| Crystal | Space group | Theory | net magnetization [μB/atom] |
|---|---|---|---|
| CsKTe | F$\bar{4}$3m | r2SCAN | 0.00 |
| ZnSbBr$_4$ | P$\bar{4}$2c | r²SCAN+rVV10 | 0.00 |
| RbTeSe | Cm | r²SCAN+rVV10 | 0.00 |
| ZrBr | R-3m | rev-vdW-DF2 | 0.00 |
| Mg$_2$CdIn | P4/mmm | r2SCAN | 0.00 |
| Hf3B2N2 | R-3m | r2SCAN | 0.00 |
| CsHg2InF6 | I-4 | r²SCAN+rVV10 | 0.00 |
| Ti2WC3 | R-3m | r2SCAN | 0.00 |
| SrFe2TeF4 | C2 | r²SCAN+U | 0.00 |
| Cs$_6$Te$_2$S | Immm | PBE | 0.00 |
| Cs$_2$KYCl$_6$ | Fm$\bar{3}$m | r²SCAN+rVV10 | 0.00 |
| Ta3Ir3ZnSb2 | Imm2 | HSE06 | 0.00 |
| Re2RuRh2 | R3m | r2SCAN | 0.00 |
| MgPdF$_4$ | I$\bar{4}$ | r2SCAN | 0.00 |
| ZnGa$_2$ZrN$_4$ | R3m | HSE06 | 0.00 |
| NaCa4HO4 | I4/m | r²SCAN+rVV10 | 0.00 |